First-principles data

r²SCAN+rVV10 predicts that amorphous zirconium hafnium lutetium titanium oxide (Zr₀.₅₁Hf₀.₂₉Lu₀.₁₂Ti₀.₀₈O₁.₉₄) (remark: a learned potential made the glass) has a cv (harmonic, 500 K) of 0.427 J/(g K) and a cv (harmonic, 600 K) of 0.441 J/(g K).
r²SCAN+rVV10 gives amorphous Zr92Hf8 oxide (remark: a learned potential made the glass) a cv (harmonic, 100 K) of 0.167 J/(g K), a cv (harmonic, 150 K) of 0.264 J/(g K), a cv (harmonic, 200 K) of 0.341 J/(g K), a cv (harmonic, 250 K) of 0.396 J/(g K), a cv (harmonic, 300 K) of 0.436 J/(g K) and a cv (harmonic, 400 K) of 0.487 J/(g K).
r²SCAN+rVV10 predicts that amorphous tantalum zirconium silicon oxide (Ta₀.₆₅Zr₀.₂₇Si₀.₀₈O₂.₃₂₅) (remark: a learned potential made the glass) has a cv (harmonic, 500 K) of 0.399 J/(g K) and a cv (harmonic, 600 K) of 0.414 J/(g K).
r²SCAN+rVV10 predicts that amorphous AlSiBaON (31.8 at.% Al, 7.7 at.% Si, 3.4 at.% Ba, 37.6 at.% O and 19.4 at.% N) (remark: a learned potential made the glass) has a cv (harmonic, 500 K) of 0.850 J/(g K) and a cv (harmonic, 600 K) of 0.897 J/(g K).
r²SCAN+rVV10 gives amorphous Si₀.₅₅₁C₀.₄₄₉:H (11 at.% H, 2.428 g/cc) (remark: a learned potential made the glass) a cv (harmonic, 500 K) of 1.05 J/(g K) and a cv (harmonic, 600 K) of 1.12 J/(g K).
r²SCAN+rVV10 predicts that amorphous Ti44La22Si20Hf14 oxide (remark: a learned potential made the glass) has a cv (harmonic, 500 K) of 0.556 J/(g K) and a cv (harmonic, 600 K) of 0.579 J/(g K).
r²SCAN+rVV10 gives amorphous AlHfSiON (29.7 at.% Al, 6.6 at.% Hf, 2.7 at.% Si, 56 at.% O and 4.9 at.% N) (remark: a learned potential made the glass) a cv (harmonic, 100 K) of 0.166 J/(g K), a cv (harmonic, 150 K) of 0.284 J/(g K), a cv (harmonic, 200 K) of 0.389 J/(g K), a cv (harmonic, 250 K) of 0.475 J/(g K), a cv (harmonic, 300 K) of 0.543 J/(g K) and a cv (harmonic, 400 K) of 0.636 J/(g K).
r²SCAN+rVV10 gives amorphous zirconium niobium oxide (Zr₀.₇₇Nb₀.₂₃O₂.₁₁₅) (remark: a learned potential made the glass) a cv (harmonic, 500 K) of 0.552 J/(g K) and a cv (harmonic, 600 K) of 0.571 J/(g K).
r2SCAN gives amorphous Fe69Co18Y13 (remark: a learned potential made the glass) a cv (harmonic, 500 K) of 0.400 J/(g K) and a cv (harmonic, 600 K) of 0.403 J/(g K).
r²SCAN+rVV10 gives amorphous Si79Al21 oxynitride with 27% N (remark: a learned potential made the glass) a cv (harmonic, 100 K) of 0.227 J/(g K), a cv (harmonic, 150 K) of 0.382 J/(g K), a cv (harmonic, 200 K) of 0.517 J/(g K), a cv (harmonic, 250 K) of 0.632 J/(g K), a cv (harmonic, 300 K) of 0.729 J/(g K) and a cv (harmonic, 400 K) of 0.875 J/(g K).
r²SCAN+rVV10 predicts that amorphous tantalum germanium oxide (Ta₀.₆₁Ge₀.₃₉O₂.₃₀₅) (remark: a learned potential made the glass) has a cv (harmonic, 100 K) of 0.148 J/(g K), a cv (harmonic, 150 K) of 0.216 J/(g K), a cv (harmonic, 200 K) of 0.268 J/(g K), a cv (harmonic, 250 K) of 0.309 J/(g K), a cv (harmonic, 300 K) of 0.340 J/(g K) and a cv (harmonic, 400 K) of 0.382 J/(g K).
r²SCAN+rVV10 gives amorphous Se-Ge-Sn-Sb (18 at.% Ge, 13 at.% Sn and 6 at.% Sb, balance Se) (remark: a learned potential made the glass) a cv (harmonic, 100 K) of 0.208 J/(g K), a cv (harmonic, 150 K) of 0.245 J/(g K), a cv (harmonic, 200 K) of 0.263 J/(g K), a cv (harmonic, 250 K) of 0.272 J/(g K), a cv (harmonic, 300 K) of 0.278 J/(g K) and a cv (harmonic, 400 K) of 0.284 J/(g K).
r²SCAN+rVV10 predicts that amorphous Zr37La36Hf27 oxynitride with 10% N (remark: a learned potential made the glass) has a cv (harmonic, 100 K) of 0.151 J/(g K), a cv (harmonic, 150 K) of 0.221 J/(g K), a cv (harmonic, 200 K) of 0.274 J/(g K), a cv (harmonic, 250 K) of 0.312 J/(g K), a cv (harmonic, 300 K) of 0.338 J/(g K) and a cv (harmonic, 400 K) of 0.371 J/(g K).
r2SCAN gives Co-Cr-Si glass (20 at.% Cr and 18 at.% Si, balance Co) (remark: a learned potential made the glass; some cells are partly ordered) a cv (harmonic, 500 K) of 0.462 J/(g K) and a cv (harmonic, 600 K) of 0.467 J/(g K).
r²SCAN+rVV10 gives amorphous silicon aluminum germanium oxide (Si₀.₆₁Al₀.₃Ge₀.₀₉O₁.₈₅) (remark: a learned potential made the glass) a cv (harmonic, 500 K) of 0.925 J/(g K) and a cv (harmonic, 600 K) of 0.983 J/(g K).
r²SCAN+rVV10 predicts that amorphous Zr67Sc21Hf12 oxynitride with 49% N (remark: a learned potential made the glass) has a cv (harmonic, 500 K) of 0.490 J/(g K) and a cv (harmonic, 600 K) of 0.507 J/(g K).